We ran PBE+D3 on BN (space group F-43m, cubic) and found that its unit cell volume is 47.28 Å³ and its number of atoms in the cell is 8. We ran LAK on CaMgSi (space group Pnma) and found that its unit cell volume (Z = 4) is 270.7 Å³. When L12 FePd₃ (space group Pm-3m, cubic) is calculated with r2SCAN, the unit cell volume (4 atoms) is 57.52 Å³. When BaAl₄ (space group I4/mmm, tetragonal) is calculated with PBEsol, the unit cell volume (Z = 2) is 229.2 Å³. We ran r2SCAN on 2H-CuAlO2 (space group P63/mmc) and found that its unit cell volume (8 atoms) is 79.20 Å³. We ran PET-MAD-S 1.6 (machine-learned potential) on Sc₂TiN₂ (space group R-3m, rhombohedral) and found that its unit cell volume (hexagonal axes, Z = 3) is 196.5 Å³ and its volume per atom is 13.10 Å³. We ran r2SCAN on Ti₂CSb (space group R-3m, rhombohedral) and found that its unit cell volume (hexagonal axes, Z = 3) is 182.4 Å³. We ran optB88-vdW on CoNi₂IrAl₄ (space group Pmmm, orthorhombic) and found that its unit cell volume (8 atoms) is 99.26 Å³ and its volume per atom is 12.41 Å³. When Hf2Rh3Cd (space group P4/mmm) is calculated with r2SCAN, the unit cell volume is 101.3 Å³ and the number of atoms in the cell is 6. We ran r2SCAN+U on Mo2Si2O7 (space group C2/m) and found that its unit cell volume (22 atoms) is 259.4 Å³. When NbZr₃O₈ (space group I4/mmm, tetragonal) is calculated with PET-OMAD-S (machine-learned potential), the unit cell volume is 255.3 Å³ and the number of formula units Z is 2. When LuCoC₂ (space group Amm2, orthorhombic) is calculated with r2SCAN, the unit cell volume (Z = 2) is 90.16 Å³. When CsCl-type PbTe is calculated with r2SCAN+rVV10, the unit cell volume (2 atoms) is 62.10 Å³ and the volume per atom is 31.05 Å³. When cubic perovskite KNiF₃ is calculated with optB86b-vdW, the unit cell volume (Z = 1) is 64.30 Å³. When Cd₅Se₂STe₂ (space group Imm2, orthorhombic) is calculated with Stillinger-Weber (force field), the unit cell volume is 588.9 Å³ and the number of formula units Z is 2. We ran HSE06 on Cu₆PS₅Br (space group R3c, rhombohedral) and found that its unit cell volume (hexagonal axes) is 1386 Å³, its number of atoms in the cell is 78 and its volume per atom is 17.77 Å³. When TiRhAs (space group P-62m, hexagonal) is calculated with HSE06, the unit cell volume (Z = 3) is 133.0 Å³ and the volume per atom is 14.78 Å³. When CoPtGeSi (space group P2₁, monoclinic) is calculated with MACE-MPA-0 (machine-learned potential), the unit cell volume is 112.3 Å³ and the number of formula units Z is 2. When GaAlNAs (space group P3m1, trigonal) is calculated with PET-OMat-S (machine-learned potential), the unit cell volume is 66.09 Å³ and the number of atoms in the cell is 4. We ran HSE06 on MgCd₂FeSn₂O₈ (space group P222₁, orthorhombic) and found that its unit cell volume (Z = 2) is 358.4 Å³ and its volume per atom is 12.80 Å³. When Sc₂Al₃SiGe (space group P1, triclinic) is calculated with r2SCAN, the unit cell volume (Z = 1) is 120.8 Å³. We ran LDA on GaIn3Sb3As (space group Pmm2) and found that its unit cell volume is 244.3 Å³ and its number of formula units Z is 1. We ran PBE on Al2Ge2O7 (space group C2/c) and found that its unit cell volume is 523.7 Å³ and its number of atoms in the cell is 44. We ran PBEsol on ordered Ge₀.₇₅Si₀.₂₅ (space group R3m, rhombohedral) and found that its unit cell volume (hexagonal axes) is 267.4 Å³ and its number of atoms in the cell is 12. We ran r2SCAN on MgHf₈N₈Cl₈ (space group R-3, rhombohedral) and found that its unit cell volume (hexagonal axes, Z = 3) is 1449 Å³ and its volume per atom is 19.32 Å³. When Cs4CdPb3Br12 (space group Im-3m) is calculated with PET-OMat-S+D3(BJ) (machine-learned potential), the unit cell volume is 1586 Å³ and the number of formula units Z is 2. We ran PET-OMat-S (machine-learned potential) on Cu₃Ru₃Ir₂ (space group P-3m1, trigonal) and found that its unit cell volume (Z = 2) is 215.5 Å³ and its volume per atom is 13.47 Å³. We ran PET-OMat-S (machine-learned potential) on Ta₈Cr (space group I4/mmm, tetragonal) and found that its unit cell volume (Z = 2) is 316.4 Å³. We ran rigid-ion Morse (force field) on BaCaTi₂O₆ (space group P4/mmm, tetragonal) and found that its unit cell volume (10 atoms) is 121.1 Å³. We ran Stillinger-Weber (force field) on CdZn4Se4Te (space group I-4m2) and found that its unit cell volume is 497.3 Å³ and its number of formula units Z is 2. When CdTl₄P₄S (space group R3m, rhombohedral) is calculated with SevenNet-l3i5 (machine-learned potential), the unit cell volume (hexagonal axes, 30 atoms) is 848.4 Å³. When Sr₂SnS₃F₂ (space group Pnma, orthorhombic) is calculated with BEEF-vdW, the unit cell volume (32 atoms) is 708.2 Å³ and the volume per atom is 22.13 Å³.